Simulation summary

HSE06 run on Ir2CuAl [Fm-3m] finished: cell volume (Z = 4) = 210.0 Å³
HSEsol run on LiZnAlAs2 [P-4m2] finished: cell volume = 95.75 Å³, number of formula units Z = 1
HSE06 run on Zn5S4Se [R3m] finished: cell volume (hexagonal axes, 30 atoms) = 617.3 Å³
PBEsol run on YAl3N4 [Cmmm] finished: cell volume = 158.9 Å³, number of formula units Z = 2
r²SCAN run on Hf2ZrZn9 [R-3m] finished: cell volume (hexagonal axes) = 564.1 Å³, number of atoms in the cell = 36
r2SCANh run on Be13C5N2 [C2] finished: cell volume = 1074 Å³, number of formula units Z = 8
MACE-MPA-0 (machine-learned potential) run on MgCd3S2Se2 [R-3m] finished: cell volume (hexagonal axes) = 516.6 Å³, number of formula units Z = 3
RPBE run on antifluorite Rb2O [Fm-3m] finished: cell volume = 352.7 Å³, number of formula units Z = 4
r²SCAN run on W5MoAlNi [Pmm2] finished: cell volume (8 atoms) = 119.5 Å³, volume per atom = 14.94 Å³
HSE06+D3 run on In3GaSe4 [Cm] finished: cell volume = 458.6 Å³, number of atoms in the cell = 16
SevenNet-l3i5+D3(BJ) (machine-learned potential) run on GeO2 [C2/c] finished: cell volume (48 atoms) = 640.7 Å³, volume per atom = 13.35 Å³
PBE run on Tb2FeZn8 [P4/mmm] finished: cell volume (Z = 1) = 205.7 Å³